DFT results

At the r2SCAN+rVV10 level, La$_{6}$SbAs$_{3}$Te$_{2}$ (C2/m) shows a shear modulus μ of 37.6 GPa, an E of 94.8 GPa, a Poisson's ratio σ of 0.26, a theoretical density of 6.28 g/cc, a bulk modulus of 66.0 GPa and a Ranganathan–Ostoja-Starzewski anisotropy index of 1.5. At the r2SCAN+rVV10 level, Pm$\bar{3}$m Pd$_{3}$Sn (110) on top of I4$_{1}$/amd HfSiO$_{4}$ (101) shows a shortest interatomic distance across the interface of 2.20 Å and an interface dipole potential step ΔV of 0.22 eV.